DFT results

Task: estimate the r²SCAN+rVV10 result for C<sub>8</sub>H<sub>24</sub>FeGe<sub>4</sub>N<sub>2</sub>S<sub>10</sub> in I-4, no. 82.
Answer: magnetization M 0.00 μB/atom